First-principles data

Calculations on CsMgSbCl6 in P312 with r2SCAN+rVV10 yield a unit cell volume of 298.8 Å³, a number of formula units Z of 1 and a volume per atom of 33.20 Å³.
Calculations on HfZrN2 in P4/mmm with PBEsol yield a unit cell volume (4 atoms) of 46.40 Å³.
With HSE06, we obtain for ZnGa4As4S in R3m a unit cell volume (hexagonal axes) of 673.8 Å³, a number of formula units Z of 3 and a volume per atom of 22.46 Å³.
Calculations on WPtSi in No. 216 with PET-OMat-S (machine-learned potential) yield a unit cell volume (Z = 4) of 209.5 Å³.
With r2SCAN+rVV10, we obtain for MgTe in No. 164 a unit cell volume (8 atoms) of 245.8 Å³.
With vdW-DF-cx, we obtain for WN in P63/mmc a unit cell volume of 40.30 Å³ and a number of formula units Z of 2.
With PET-OMAD-S (machine-learned potential), we obtain for CaPbS2 in No. 123 a unit cell volume of 96.96 Å³ and a number of atoms in the cell of 4.
Calculations on SiBr4 in No. 215 with r2SCAN+rVV10 yield a unit cell volume of 172.0 Å³ and a number of formula units Z of 1.
With r2SCAN, we obtain for ZrMoN2 in No. 187 a unit cell volume of 44.48 Å³, a number of formula units Z of 1 and a volume per atom of 11.12 Å³.
With r2SCAN, we obtain for Li2ZrBi2 in No. 164 a unit cell volume (Z = 1) of 123.2 Å³.
Calculations on BaSrWAlO6 in F-43m with PBEsol yield a unit cell volume of 475.7 Å³ and a number of formula units Z of 4.
With PET-OMat-S (machine-learned potential), we obtain for HfV3C4 in No. 12 a unit cell volume (Z = 2) of 158.5 Å³ and a volume per atom of 9.905 Å³.